Calculated properties

## WO3 (space group Pbcm), O vacancy, site 4d at 0.5 0.74 0.25
DD-RSH-CAM results
remark: further charges may be stable; The perfect crystal gains by a distortion that a defect or a carrier set off in another calculation, so it is probably unstable at 0 K, and these numbers are for the undistorted form
E(2+/+) - E_VBM: 3.40 eV
E_CBM - E(2+/+): 0.47 eV

## SrCo₂O₃ (space group Cmmm, #65)
DFT-LDA results
computed energy gap: 0.0 eV

## YScIrZn (space group F4̄3m, #216)
hybrid DFT (HSE06) results
remark: without LO-TO splitting
highest phonon wavenumber at q = 0 (without LO–TO splitting): 220 1/cm

## orthorhombic CuGeO₃, -1.5% uniaxial strain along [010]
PBEsol+SOC results
remark: not the ground state
magnetic moment per atom: 0.2 μB per atom

## InSeI (space group P3m1)
rev-vdW-DF2 results
hole effective mass (harmonic mean over directions): 0.684 mₑ

## LaIrGeSi (space group Cmcm, #63)
DFT (r2SCAN) results
Fermi-level DOS projected onto La 5d orbitals (per eV per La atom): 0.56
Fermi-level DOS projected onto La 4f orbitals (per eV per La atom): 0.079
Fermi-level DOS projected onto Ir 5d orbitals (per eV per Ir atom): 0.41
Fermi-level DOS projected onto Ge 4s orbitals (per eV per Ge atom): 0.046
Fermi-level DOS projected onto Ge 4p orbitals (per eV per Ge atom): 0.28
Fermi-level DOS projected onto Si 3p orbitals (per eV per Si atom): 0.28

## Cs₂CeI₂Br₄ (space group I4/mmm, #139)
r²SCAN+rVV10 shifted to the HSE06 gap results
computed offset of the absorption onset above the band gap: 0.32 eV
direct-transition absorption onset at α = 10 × 10⁴ cm⁻¹: 2.94 eV
direct absorption coefficient at 589 nm: 0.00 per μm
ideal solar cell efficiency η (thickness L = 0.5 μm, direct absorption): 12.2 %

## Re₃Se₄Te₂ (space group P3̄m1, #164)
rVV10 results
remark: doubtful: the cell is unstable against strain in DFT
C11: 19.23 GPa
C12: 50.97 GPa
C13: 33.65 GPa
C33: 47.14 GPa
C44: 12.10 GPa

## MnAgZn (space group P4/nmm, #129)
DFT (r2SCAN) results
small-sphere absorption in water over the 400–700 nm range: 20 μm²/μm³
small-sphere absorption in water over the 700–1350 nm range: 4.5 μm²/μm³

## Ti₅Co₄Al (space group P4/mmm, #123), -2% biaxial strain in the (110) plane
DFT (r2SCAN) results
remark: doubtful
density of states N(E) averaged over approximately E_F ± 0.2 eV: 0.668 states/eV per atom
spin polarization ratio near the Fermi energy: 42.30 %

## VNi₂Pd (space group I4/mmm, #139)
DFT (r2SCAN) results
small-sphere absorption in water over the 400–700 nm range: 7.1 μm²/μm³
small-sphere absorption in water over the 700–1350 nm range: 2.5 μm²/μm³

## Ni4Ag4Ge (space group I4/mmm)
HISS results
remark: doubtful: it relaxed to a cell whose proportions differ from the given one's by over 8%
density of states N(E) averaged over approximately E_F ± 0.2 eV: 0.239 states/eV per atom
spin polarization ratio near the Fermi energy: -4.35 %
largest atomic spin magnetic moment: 1.011 Bohr magnetons